Computed values

compound & symmetry & theory & states at the Fermi level [per eV per atom] \\
\hline
La8RhAl2 & Immm & r2SCAN & 0.98 \\
PrOs2 & P63/mmc & r2SCAN & 0.97 \\
CoNi7 & P-6m2 & r2SCAN & 1.56 \\
Er2CuGe6 & Amm2 & r2SCAN & 0.21 \\
Ag4Zn & C2/m & r2SCAN & 0.26 \\
Sc4Ni2Pd & R-3m & r2SCAN & 0.71 \\
Ni8Ge2B3 & Pmmn & r2SCAN & 0.24 \\
Sr2Zn2Sn3 & Cmcm & r2SCAN & 0.27 \\
Pd3Pt2In4 & C2/m & r2SCAN & 0.28 \\
Co24Pt5 & I-43m & r2SCAN & 0.87 \\
Ni2ZrTe3 & C2/m & r2SCAN & 0.53 \\
MgGa14Sn & Amm2 & r2SCAN & 0.38 \\
Cs5Ac2F12 & C2/m & r2SCAN & 0.64 \\
Tb4FeGa6Ge6 & Im-3m & r2SCAN & 0.32 \\
Ca2Al3Ge & R-3m & r2SCAN & 0.38 \\
ordered Sn0.2Ge0.8Se & C2/m & r2SCAN & 0.002 \\
VNi4Pt & F-43m & r2SCAN & 0.57 \\
CrTiSe3 & P21/m & r2SCAN & 0.20 \\
Sr4Pd5PtP6 & Immm & r2SCAN & 0.31 \\
Ti2IrPt & Cmmm & r2SCAN & 0.70 \\
ZrV2 & P63/mmc & r2SCAN & 1.14 \\
Sc2V2Ge2N & I4/mmm & r2SCAN & 0.54 \\
FeAl6Ge2 & P-62m & r2SCAN & 0.18 \\
LaCo2Si & Cmcm & r2SCAN & 0.52 \\